First-principles data

Rb2Sn2O3 (R-3m) / DFT-r2SCAN / calculated bandgap 1.37 eV
trigonal TiSi2C3 (P3m1), under biaxial strain of +1.5% in the (0001) plane / DFT-HSE06 / calculated bandgap 2.19 eV
scheelite-type NaIO4 / DD-RSH-CAM with spin-orbit coupling / calculated bandgap 6.51 eV
BaCu2P2 (I4/mmm) / DFT-PBEsol / calculated bandgap 0.00 eV
cubic Li3TlTiSe4 (P-43m) / DFT-HSE06 / calculated bandgap 3.11 eV
Ge3Si (P-4m2), -1.5% biaxial strain in the (001) plane / PBE0 / calculated bandgap 1.44 eV
cubic Cs2AgSbCl6, under biaxial strain of +1.2% in the (111) plane / HSE06@PBE / calculated bandgap 2.27 eV
tetragonal B2NAs (P-4m2), uniaxially strained by +3% along [110], zero transverse strain / DFT-PBEsol / calculated bandgap 0.00 eV
Ba2AlNbO6 (Fm-3m) / DFT-HSE06 / calculated bandgap 4.49 eV
GeSnO4 (Cmmm) / GW (G0W0@PBE) / calculated bandgap 2.50 eV
orthorhombic LiSbO3 (Fddd) / DFT-HSE06 / calculated bandgap 4.79 eV
MoB (P-6m2), on the lattice of MoC / WC / calculated bandgap 0.00 eV; vs observed: unstrained MoB (β, Cmcm): band gap = 0 eV (metallic, no gap)